{"compound": "Fe2SbTe", "space_group": "No. 187", "method": "r²SCAN", "volume of the conventional unit cell [Å³]": 77.44, "number of formula units Z": 1, "volume per atom [Å³]": 19.36}
{"compound": "As3Nb2", "space_group": "No. 12", "method": "PBEsol", "conventional cell volume [Å³]": 371.4, "number of atoms in the cell": 20}
{"compound": "CdZn4Se4S", "space_group": "Imm2", "method": "HSE06", "volume of the conventional unit cell [Å³]": 471.8, "number of formula units Z": 2}
{"compound": "C4Mo2TaW", "space_group": "No. 10", "method": "r²SCAN", "volume of the unit cell (Z = 1) [Å³]": 84.47}